[DFT-r2SCAN] LiCaN (Pnma, No. 62), at 600 kelvin: lattice thermal conductivity (a) = 4.0 W/(m K), lattice thermal conductivity (b) = 5.8 W/(m K), lattice thermal conductivity (c) = 3.4 W/(m K)
[r²SCAN+rVV10] RhSeF (C2/m, No. 12), at 300 kelvin: lattice thermal conductivity (a) = 6.6 W/(m K), lattice thermal conductivity (b) = 30 W/(m K), lattice thermal conductivity (c) = 17 W/(m K)
[r²SCAN+rVV10] CuInSnSe4 (I-4), at 300 K: lattice thermal conductivity (a) = 3.5 W/(m K), lattice thermal conductivity (b) = 3.5 W/(m K), lattice thermal conductivity (c) = 4.8 W/(m K)
[r²SCAN+U] Ca2AlCrO5 (Ima2), at 600 K: lattice thermal conductivity = 2.9 W/(m K), isotopically pure lattice thermal conductivity = 2.9 W/(m K), lattice thermal conductivity in 100 nm grains = 2.6 W/(m K), lattice thermal diffusivity = 0.89 mm²/s, isochoric heat capacity = 3.23 MJ/(m³ K), heat capacity weighted anharmonic linewidth percent of frequency = 4.7